Simulation summary

Task: estimate the r2SCAN result for LaY2S3 (P-3m1).
Answer: formation energy relative to the convex hull 0.0 meV atom⁻¹, crystal binding energy relative to isolated atoms 5.83 eV per atom, DOS at the Fermi level 0.48 per eV per atom, Sommerfeld constant without mass enhancement 6.78 mJ/(mol K²) and ρ 5.08 g/cm³

Task: estimate the r2SCAN result for AlIrTa (I4mm, tetragonal).
Answer: formation energy relative to the convex hull 91 meV atom⁻¹, crystal binding energy relative to isolated atoms 6.91 eV per atom, DOS at the Fermi level 0.56 per eV per atom, Sommerfeld constant without mass enhancement 3.96 mJ/(mol K²), ρ 14.58 g/cm³ and SOC-corrected formation energy -0.676 eV per atom

Q: What does PBEsol+DMFT give for CsCl-type RuSi (Pm-3m)?
A: The γ is 0.630 mJ/(mol K²).

Task: estimate the r2SCAN result for BaLa2CuS5 (I4/mcm).
Answer: formation energy relative to the convex hull 46 meV atom⁻¹, crystal binding energy relative to isolated atoms 5.17 eV per atom, DOS at the Fermi level 0.57 per eV per atom, Sommerfeld constant without mass enhancement 12.15 mJ/(mol K²) and ρ 4.94 g/cm³

Q: What does PBEsol+DMFT give for AlCo3Y2 (R-3m, rhombohedral)?
A: The γ is 15.858 mJ/(mol K²).

Task: estimate the r2SCAN result for CoV3 (Pm-3n, cubic).
Answer: S_vib(50 K) 2.8 J/(mol K), S_vib(100 K) 19.6 J/(mol K), S_vib(200 K) 63.2 J/(mol K), S_vib(298 K) 96.8 J/(mol K), S_vib(600 K) 162.4 J/(mol K) and S_vib(1000 K) 212.8 J/(mol K)

Task: estimate the r2SCAN result for Li2O4SnYb (Imm2, orthorhombic).
Answer: formation energy relative to the convex hull 164 meV atom⁻¹, crystal binding energy relative to isolated atoms 4.74 eV per atom, DOS at the Fermi level 0.44 per eV per atom, Sommerfeld constant without mass enhancement 8.32 mJ/(mol K²), ρ 6.67 g/cm³ and SOC-corrected formation energy -2.272 eV per atom

Q: What does r2SCAN give for Au5Li2Pt (I4/mmm, tetragonal)?
A: The formation energy relative to the convex hull is 1 meV atom⁻¹, the crystal binding energy relative to isolated atoms is 3.63 eV per atom, the DOS at the Fermi level is 0.22 per eV per atom, the Sommerfeld constant without mass enhancement is 4.24 mJ/(mol K²), the ρ is 15.58 g/cm³ and the SOC-corrected formation energy is -0.387 eV per atom.

Task: estimate the r2SCAN result for Al2NiTi6 (P-62m, hexagonal).
Answer: formation energy relative to the convex hull 33 meV atom⁻¹, crystal binding energy relative to isolated atoms 4.75 eV per atom, DOS at the Fermi level 0.96 per eV per atom, Sommerfeld constant without mass enhancement 20.34 mJ/(mol K²) and ρ 4.57 g/cm³

Task: estimate the PBEsol result for SZr2 (P-3m1, trigonal).
Answer: lowest zone-centre optic mode frequency (negative when imaginary) 127.1 cm^-1, average linear thermal expansion coefficient at 300 K 6.678 ppm/K, CTE perpendicular to c at 300 K 4.338 ppm/K, linear thermal expansion coefficient parallel to the c axis at 300 K 11.36 ppm/K, Grüneisen parameter at 300 K 1.314 and constant-pressure heat capacity at 300 K 69.21 J/(mol K)

Task: estimate the r2SCAN result for CHf2 (R-3m, rhombohedral).
Answer: lowest zone-centre optic mode frequency (negative when imaginary) 138.7 cm^-1, average linear thermal expansion coefficient at 300 K 4.805 ppm/K, Grüneisen parameter at 300 K 0.943, constant-pressure heat capacity at 300 K 63.39 J/(mol K) and S(298.15 K) 82.35 J/(mol K)

Task: estimate the r2SCAN result for AgAl3Ga7 (P3m1, trigonal).
Answer: formation energy relative to the convex hull 115 meV atom⁻¹, crystal binding energy relative to isolated atoms 2.94 eV per atom, DOS at the Fermi level 0.33 per eV per atom, Sommerfeld constant without mass enhancement 8.5 mJ/(mol K²) and ρ 5.70 g/cm³